Computed values

Q: What does Eliashberg theory (on r2SCAN's linear response, with PBEsol's spin-orbit correction) give for Ce2Tc (space group I4/mmm)?
A: The Sommerfeld coefficient γ (r2SCAN, SOC-corrected where applicable) is 8.49 mJ/(mol K²), the Tc (anisotropic Eliashberg, r2SCAN, any SOC correction included) is 0.0 K, the electron-phonon coupling constant λ is 0.27, the isotropic Eliashberg Tc (r2SCAN, SOC-corrected where applicable) is 0.0 K, the product λ⟨ω²⟩ of EPC constant and mean square phonon frequency in r2SCAN, with any SOC correction is 41 meV² and the logarithmically averaged phonon energy ħω_log is 10.4 meV.

Q: What does r2SCAN with the coupling to phonons give for Li2Nb3O6 (space group P63/mcm) (spin-orbit: if heavy)?
A: The Sommerfeld coefficient γ (r2SCAN, SOC-corrected where applicable) is 8.72 mJ/(mol K²).

Q: What does r2SCAN with the coupling to phonons give for L12 scandium trialuminide (space group Pm-3m) (spin-orbit: if heavy)?
A: The Sommerfeld coefficient γ (r2SCAN, SOC-corrected where applicable) is 3.30 mJ/(mol K²).

Task: estimate the r2SCAN with the coupling to phonons result for CaRu2As2 (space group I4/mmm).
Answer: Sommerfeld coefficient γ (r2SCAN, SOC-corrected where applicable) 4.04 mJ/(mol K²)

Task: estimate the r2SCAN with the coupling to phonons result for Y3NS (space group C2/m) (spin-orbit: if heavy).
Answer: Sommerfeld coefficient γ (r2SCAN, SOC-corrected where applicable) 6.02 mJ/(mol K²)

Q: What does Eliashberg theory (on r2SCAN's linear response, with PBEsol's spin-orbit correction) give for Sr2Au2Sn (space group Immm)?
A: The Sommerfeld coefficient γ (r2SCAN, SOC-corrected where applicable) is 3.98 mJ/(mol K²), the Tc (anisotropic Eliashberg, r2SCAN, any SOC correction included) is 0.0 K, the electron-phonon coupling constant λ is 0.34, the superconducting Tc within the isotropic approximation to Eliashberg theory is 0.0 K, the product λ⟨ω²⟩ of EPC constant and mean square phonon frequency in r2SCAN, with any SOC correction is 31 meV² and the logarithmic average phonon frequency ω_log in r2SCAN, including any spin-orbit correction is 8.0 meV.